First-principles data

Q: What does PBEsol+DMFT at 600 K give for NiSeO4 (space group Cmcm)?
A: The share of one kind of magnetic ion in the states at the poorer edge of the gap by DMFT is 0.00 %.